Calculations on BaKMg2Si2 (P4mm) (elements: Mg and Si) with r2SCAN yield a ΔE for the lowest-energy Mg↔Si site swap of 0.33 eV.